Formula, Symmetry, Functional, Result
Fe3V2P6O24Te, P1, r²SCAN+U, principal component of the electric field gradient at the tellurium site -9.61 ×10²¹ V/m²; EFG asymmetry (Te) 0.11
intermetallic RhPtIn, P63/mmc, r2SCAN, principal component of the electric field gradient at the rhodium site 5.39 ×10²¹ V/m²; EFG asymmetry (Rh) 0.00; principal component of the electric field gradient at the indium site 3.91 ×10²¹ V/m²; EFG asymmetry (In) 0.00; absolute value of the nuclear quadrupole coupling constant of indium 73.0 MHz; highest pure quadrupole resonance frequency of indium 12.2 MHz
cotunnite-type barium chlorobromide, -, r²SCAN+rVV10, principal component of the electric field gradient at the barium site -4.14 ×10²¹ V/m²; EFG asymmetry (Ba) 0.91; absolute value of the nuclear quadrupole coupling constant of barium 23.6 MHz; highest pure quadrupole resonance frequency of barium 13.3 MHz; principal component of the electric field gradient at the bromine site 4.32 ×10²¹ V/m²; EFG asymmetry (Br) 0.37
Sr2Ni3AuSb4, P-4m2, r2SCAN, principal component of the electric field gradient at the strontium site 0.89 ×10²¹ V/m²; EFG asymmetry (Sr) 0.58; absolute value of the nuclear quadrupole coupling constant of strontium 6.56 MHz; highest pure quadrupole resonance frequency of strontium 1.06 MHz
AgHgSI, Pmma, r²SCAN+rVV10, principal component of the electric field gradient at the silver site 9.65 ×10²¹ V/m²; EFG asymmetry (Ag) 0.83; principal component of the electric field gradient at the sulfur site -8.71 ×10²¹ V/m²; EFG asymmetry (S) 0.52; absolute value of the nuclear quadrupole coupling constant of sulfur 14.6 MHz; highest pure quadrupole resonance frequency of sulfur 7.64 MHz
PbCH5SBr3, Pm, r2SCAN, principal component of the electric field gradient at the lead site 8.24 ×10²¹ V/m²; EFG asymmetry (Pb) 0.69; principal component of the electric field gradient at the carbon site 3.86 ×10²¹ V/m²; EFG asymmetry (C) 0.08; principal component of the electric field gradient at the sulfur site -15.6 ×10²¹ V/m²; EFG asymmetry (S) 0.17
intermetallic LaAg2Al, P63/mmc, r2SCAN, principal component of the electric field gradient at the lanthanum site -2.44 ×10²¹ V/m²; EFG asymmetry (La) 0.00; absolute value of the nuclear quadrupole coupling constant of lanthanum 12.2 MHz; highest pure quadrupole resonance frequency of lanthanum 2.61 MHz; principal component of the electric field gradient at the silver site 9.00 ×10²¹ V/m²; EFG asymmetry (Ag) 0.00
Sr2GaAsSe5, Cmc21, r²SCAN+rVV10, principal component of the electric field gradient at the gallium site -2.58 ×10²¹ V/m²; EFG asymmetry (Ga) 0.74; absolute value of the nuclear quadrupole coupling constant of gallium 10.7 MHz; highest pure quadrupole resonance frequency of gallium 5.80 MHz; principal component of the electric field gradient at the arsenic site -8.90 ×10²¹ V/m²; EFG asymmetry (As) 0.17
intermetallic LaMg2CuAu4, R-3m, r2SCAN, principal component of the electric field gradient at the lanthanum site -2.24 ×10²¹ V/m²; EFG asymmetry (La) 0.00; absolute value of the nuclear quadrupole coupling constant of lanthanum 11.2 MHz; highest pure quadrupole resonance frequency of lanthanum 2.39 MHz; principal component of the electric field gradient at the magnesium site 1.33 ×10²¹ V/m²; EFG asymmetry (Mg) 0.00
intermetallic MgPt2Au, I4/mmm, r2SCAN, principal component of the electric field gradient at the magnesium site -0.69 ×10²¹ V/m²; EFG asymmetry (Mg) 0.00; absolute value of the nuclear quadrupole coupling constant of magnesium 3.31 MHz; highest pure quadrupole resonance frequency of magnesium 0.993 MHz
LaMgNi4, F-43m, r2SCAN, principal component of the electric field gradient at the lanthanum site 0.00 ×10²¹ V/m²; principal component of the electric field gradient at the magnesium site 0.00 ×10²¹ V/m²; principal component of the electric field gradient at the nickel site -2.06 ×10²¹ V/m²; EFG asymmetry (Ni) 0.00; absolute value of the nuclear quadrupole coupling constant of nickel 8.07 MHz; highest pure quadrupole resonance frequency of nickel 4.04 MHz
Pd8Ge2Te, C2/m, r2SCAN, principal component of the electric field gradient at the germanium site -2.47 ×10²¹ V/m²; EFG asymmetry (Ge) 0.42; absolute value of the nuclear quadrupole coupling constant of germanium 11.7 MHz; highest pure quadrupole resonance frequency of germanium 1.92 MHz; principal component of the electric field gradient at the tellurium site 6.13 ×10²¹ V/m²; EFG asymmetry (Te) 0.20
Ni4PdPt3, P4/mmm, r2SCAN, principal component of the electric field gradient at the palladium site -1.64 ×10²¹ V/m²; EFG asymmetry (Pd) 0.00; absolute value of the nuclear quadrupole coupling constant of palladium 26.2 MHz; highest pure quadrupole resonance frequency of palladium 7.87 MHz
tantalum iron boride (TaFe2B), Cmcm, r2SCAN, principal component of the electric field gradient at the tantalum site 8.66 ×10²¹ V/m²; EFG asymmetry (Ta) 0.88; absolute value of the nuclear quadrupole coupling constant of tantalum 664 MHz; highest pure quadrupole resonance frequency of tantalum 130 MHz; principal component of the electric field gradient at the iron site 1.94 ×10²¹ V/m²; EFG asymmetry (Fe) 0.91
intermetallic ScGaSn, Cmcm, r2SCAN, principal component of the electric field gradient at the scandium site 0.30 ×10²¹ V/m²; EFG asymmetry (Sc) 0.36; absolute value of the nuclear quadrupole coupling constant of scandium 1.57 MHz; highest pure quadrupole resonance frequency of scandium 0.332 MHz; principal component of the electric field gradient at the gallium site 0.50 ×10²¹ V/m²; EFG asymmetry (Ga) 0.23
C12H10O4PbS2, C2/c, r²SCAN+rVV10, principal component of the electric field gradient at the lead site 23.1 ×10²¹ V/m²; EFG asymmetry (Pb) 0.15; principal component of the electric field gradient at the sulfur site 16.0 ×10²¹ V/m²; EFG asymmetry (S) 0.56; absolute value of the nuclear quadrupole coupling constant of sulfur 26.8 MHz; highest pure quadrupole resonance frequency of sulfur 14.1 MHz
LaS2, Pnma, r2SCAN, principal component of the electric field gradient at the lanthanum site 6.65 ×10²¹ V/m²; EFG asymmetry (La) 0.91; absolute value of the nuclear quadrupole coupling constant of lanthanum 33.1 MHz; highest pure quadrupole resonance frequency of lanthanum 6.47 MHz
intermetallic Sr2Mg3Zn2, C2/m, r2SCAN, principal component of the electric field gradient at the strontium site 4.33 ×10²¹ V/m²; EFG asymmetry (Sr) 0.73; absolute value of the nuclear quadrupole coupling constant of strontium 31.9 MHz; highest pure quadrupole resonance frequency of strontium 5.08 MHz; principal component of the electric field gradient at the zinc site 2.17 ×10²¹ V/m²; EFG asymmetry (Zn) 0.76
yttrium palladium telluride (Y6PdTe2), Pnma, r²SCAN+rVV10, principal component of the electric field gradient at the palladium site 10.4 ×10²¹ V/m²; EFG asymmetry (Pd) 0.85; absolute value of the nuclear quadrupole coupling constant of palladium 166 MHz; highest pure quadrupole resonance frequency of palladium 44.9 MHz
intermetallic CaMgZn, Pnma, r2SCAN, principal component of the electric field gradient at the calcium site 1.13 ×10²¹ V/m²; EFG asymmetry (Ca) 0.31; absolute value of the nuclear quadrupole coupling constant of calcium 1.11 MHz; highest pure quadrupole resonance frequency of calcium 0.236 MHz; principal component of the electric field gradient at the magnesium site -0.61 ×10²¹ V/m²; EFG asymmetry (Mg) 0.35
sodium silver tin oxide (Na3AgSn2O6), C2/m, r2SCAN, principal component of the electric field gradient at the silver site 6.00 ×10²¹ V/m²; EFG asymmetry (Ag) 0.07; principal component of the electric field gradient at the tin site 1.85 ×10²¹ V/m²; EFG asymmetry (Sn) 0.71
filled skutterudite NdRu4Sb12, -, r2SCAN, principal component of the electric field gradient at the neodymium site 0.00 ×10²¹ V/m²; principal component of the electric field gradient at the ruthenium site 5.86 ×10²¹ V/m²; EFG asymmetry (Ru) 0.00; absolute value of the nuclear quadrupole coupling constant of ruthenium 65.2 MHz; highest pure quadrupole resonance frequency of ruthenium 19.6 MHz; principal component of the electric field gradient at the antimony site -19.1 ×10²¹ V/m²
intermetallic Ta2CoRh, P4/mmm, r2SCAN, principal component of the electric field gradient at the tantalum site 2.80 ×10²¹ V/m²; EFG asymmetry (Ta) 0.00; absolute value of the nuclear quadrupole coupling constant of tantalum 215 MHz; highest pure quadrupole resonance frequency of tantalum 46.0 MHz; principal component of the electric field gradient at the cobalt site -1.17 ×10²¹ V/m²; EFG asymmetry (Co) 0.00
C13H8N2O5, Fdd2, r²SCAN+rVV10, principal component of the electric field gradient at the nitrogen site -2.52 ×10²¹ V/m²; EFG asymmetry (N) 0.02; absolute value of the nuclear quadrupole coupling constant of nitrogen 1.24 MHz; highest pure quadrupole resonance frequency of nitrogen 0.940 MHz